When Ga2Al2N3Sb in #35 is calculated with HSE06, the frequency of the lowest Γ-point optical mode (negative values denote imaginary frequencies) is 102.7 cm^-1.
We ran PBEsol on Ag8SF6 in R-3 (+1.5% biaxial strain in the (10-10) plane) and found that its frequency of the lowest Γ-point optical mode (negative values denote imaginary frequencies) is 29.51 cm^-1.
When LiI in #164 is calculated with HSE06+D3, the frequency of the lowest Γ-point optical mode (negative values denote imaginary frequencies) is 44.69 cm^-1.
When Y2OsNiGe4 in #38 is calculated with PBEsol, the frequency of the lowest Γ-point optical mode (negative values denote imaginary frequencies) is 39.44 cm^-1.
When LiSr2NTe in #123 is calculated with PBEsol, the frequency of the lowest Γ-point optical mode (negative values denote imaginary frequencies) is 79.94 cm^-1.
When Pd2NiSn in P4/mmm is calculated with MACE-MPA-0 (machine-learned potential), the frequency of the lowest Γ-point optical mode (negative values denote imaginary frequencies) is 98.75 cm^-1.
We ran r²SCAN on SrPdCl6 in R-3 and found that its frequency of the lowest Γ-point optical mode (negative values denote imaginary frequencies) is 79.20 cm^-1, its average high-frequency dielectric constant is 4.315 and its long-wavelength refractive index n_∞ averaged over polarisation directions is 2.077.
When La2PtNiZn4 in #38 is calculated with SevenNet-l3i5 (machine-learned potential), the frequency of the lowest Γ-point optical mode (negative values denote imaginary frequencies) is 52.10 cm^-1.
When MgGeSb2O8 in #12 is calculated with r2SCAN+D3(BJ)-ATM, the frequency of the lowest Γ-point optical mode (negative values denote imaginary frequencies) is 107.0 cm^-1, the average high-frequency dielectric constant is 3.812 and the long-wavelength refractive index n_∞ averaged over polarisation directions is 1.952.
We ran PBEsol on Ru3Ni2Al5 in #123 and found that its frequency of the lowest Γ-point optical mode (negative values denote imaginary frequencies) is 87.28 cm^-1, its basal-plane resistivity due to electron-phonon scattering at room temperature is 10.92 μΩ·cm, its phonon resistivity ρ_ph parallel to c at room temperature is 24.99 μΩ·cm, its electron-phonon coupling constant λ is 0.300 and its electronic mean free path at room temperature is 8.481 nm.
When Zr3MnO in #221 (uniaxial strain ε = -1% along [110]) is calculated with CHGNet 0.3.0 (machine-learned potential), the frequency of the lowest Γ-point optical mode (negative values denote imaginary frequencies) is 27.16 cm^-1.
When ordered CdS0.2Se0.2Te0.6 in #160 (uniaxial strain ε = -1.6% along [0001]) is calculated with PET-OMAD-S (machine-learned potential), the frequency of the lowest Γ-point optical mode (negative values denote imaginary frequencies) is 20.16 cm^-1.